First-principles data

Cu3InAlBi3 (space group P-1, No. 2) by r2SCAN+rVV10 => V/N 23.3 Å³/atom